Simulation summary

At the PET-OMAD-S (machine-learned potential) level, CsNa2Bi in Pmmn (at 6 GPa) (remark: doubtful: the result may have an error that comes from the set-up or the analysis) shows a lowest q = 0 optical phonon frequency ν_opt (minus sign if imaginary) of 83.13 cm⁻¹.
According to r2SCAN, Gd3(BO3)2F3 in C2/c has a principal component of the electric field gradient at the boron site of 2.86 ×10²¹ V/m², a B quadrupolar asymmetry parameter η_Q of 0.10, a magnitude of e²qQ/h at the B site of 2.80 MHz and a B NQR frequency ν_NQR (highest line) of 1.40 MHz.
According to r2SCAN+rVV10 shifted to the HSE06 gap, Tl2TiBrCl5 in I4mm has a refractive index extrapolated to infinite wavelength of 2.17, an electronic dielectric constant of 4.69, a n at 589 nm of 2.30, a long-wavelength refractive-index anisotropy of 0.009, a birefringence at 589 nm of 0.000 and a constringence of 10.
At the r2SCAN + SOC level, C7H6O4S in P21/c shows a spin-splitting energy ΔE (VB) of 0.00 meV, a valence-band spin-splitting strength α_v of 0.00 eV Å, a conduction-band spin splitting Δ_c of 0.00 meV and a conduction-band spin-splitting constant α of 0.00 eV Å.
According to r2SCAN + SOC, Li5CrCl8 in Cmmm has a spin part of the magnetisation of 0.13 T.
At the rev-vdW-DF2 level, Pd3Al2Sn3 in R-3m (with the lattice vectors of Pd3In2Sn3) shows a DOS within ~0.2 eV of E_F of 0.383 states/eV per atom.
At the r2SCAN+D4 level, the (10-10) facet of wurtzite boron phosphide (t_film = 13.8 Å) shows a CBM depth below vacuum of 4.42 eV.
According to r2SCAN+rVV10, P4/mmm FePd(101) on P4/mmm FePt(101) has an ideal work of separation (W_sep) of 4.16 J m⁻², a shortest interatomic distance across the interface of 2.62 Å and an interfacial contact potential of -0.111 eV.
At the HSE06 level, PbGd2S4 in I-42d shows a total magnetic moment per atom of 0.00 Bohr magnetons per atom.
According to WC, PtPdNi2SiGe3 in Pm has a calculated band gap of 0.00 eV.
According to r2SCAN + SOC, electrons as charge carriers in BaSnO2 in P2_1/c has a maximum PF/τ at 300 K of 5.6 ×10¹⁰ W/(m K² s), a maximum PF/τ at 600 K of 16 ×10¹⁰ W/(m K² s) and a maximum PF/τ at 900 K of 28 ×10¹⁰ W/(m K² s).
At the HSE06 + SOC level, the Ga0.8125In0.1875Sb–Al0.9375In0.0625Sb heterointerface, (001) orientation, at the in-plane lattice constant of InAs shows a conduction band discontinuity ΔE_c (positive if higher in Al0.9375In0.0625Sb) of 0.474 eV, a valence band discontinuity ΔE_v (positive if higher in Ga0.8125In0.1875Sb) of 0.453 eV, a calculated band gap E_g of Ga0.8125In0.1875Sb of 0.439 eV and a calculated band gap E_g of Al0.9375In0.0625Sb of 1.37 eV.
According to r2SCAN, MnPdAs6 in C2/m has a mean Mn Bader volume of 11.6 Å^3, a mean Pd Bader volume of 17.8 Å^3 and a mean As Bader volume of 21.4 Å^3.
At the r2SCAN level, TbNi4As2 in P4_2/mnm shows an interband contribution to ε_2 at 0.5 eV of 93, an interband contribution to ε_2 at 0.75 eV of 54, an interband contribution to ε_2 at 1 eV of 27, an interband contribution to ε_2 at 1.25 eV of 24, an interband contribution to ε_2 at 1.5 eV of 19 and an interband contribution to ε_2 at 2 eV of 14.
At the phonons at Γ and the response to a field (r2SCAN) level, Si41C39 in P-4 (temperature: 900, bands: hse06, carriers: holes, doping: 19) shows a static permittivity entered in the AMSET transport calculation of 10.0 and an effective energy of the polar optical phonons of 119 meV.
According to HISS, a (110) slab of MnNi3Ga (thickness t ≈ 8 Å (ordered-cell indices), Pt substitution at the outermost Ni sites) (remark: doubtful: the cells may differ in a second way, such as a distortion that only some of them made, so their differences needn't come from the stated change) has a DOS within ~0.2 eV of E_F of 0.281 states/eV per atom, a near-E_F spin polarization of -6.77 % and a largest single-site spin moment (m_max) of 4.347 μ_B.
According to r2SCAN, Ru2ZrIn in P4/mmm has a magnitude of e²qQ/h at the Zr site of 1.63 MHz, a Zr NQR frequency ν_NQR (highest line) of 0.489 MHz, a principal component of the electric field gradient at the indium site of 5.39 ×10²¹ V/m², an In quadrupolar asymmetry parameter η_Q of 0.00, a magnitude of e²qQ/h at the In site of 101 MHz and an In NQR frequency ν_NQR (highest line) of 16.8 MHz.
According to PBEsol+D3, LiK2AgO2 in I4/mmm has a reciprocal of the direction-averaged inverse hole effective mass of 1.905 m₀.
At the HSE06 level, C6H11N3O3 in P2_1 shows a calculated min. direct gap of 6.46 eV and a calculated band gap in the presence of spin-orbit coupling of 6.21 eV.
At the LDA level, Ni9ZnBi2 in P4/mmm shows a total magnetic moment per atom of 0.03 Bohr magnetons per atom.
According to r2SCAN, SrCu4Zn4 in I4/m has a volume per atom of 16.8 A^3/atom.
According to r2SCAN+U, Sr3Ni2O6 in R-3c (T = 300 K) has a κ_L along a in a single 100 nm grain of 3.1 W m⁻¹ K⁻¹, a κ_L along b in a single 100 nm grain of 3.1 W m⁻¹ K⁻¹ and a grain-interior phonon thermal conductivity parallel to c at 100 nm grain size of 4.0 W m⁻¹ K⁻¹.
At the r2SCAN level, wurtzite gallium nitride shows a lowest q = 0 optical phonon frequency ν_opt (minus sign if imaginary) of 142.6 cm⁻¹, a ⟨ε_∞⟩ of 5.424, a n_∞ (orientational average) of 2.329 and a birefringence n_∥ − n_⊥ relative to the optic axis of 0.035. Measurements on it find an electronic permittivity of 5.35 (hexagonal, 298 K) and a refractive index of 2.4 (hexagonal).
At the r2SCAN+rVV10 level, ordered In0.5Al0.5Se in Pnma shows a calculated min. direct gap of 1.82 eV.